Hg3O12SrTi4 in R-3, No. 148; G0W0 from r²SCAN; calculated excess of the least direct gap over the band gap by G0W0, before the exciton: 0.00 eV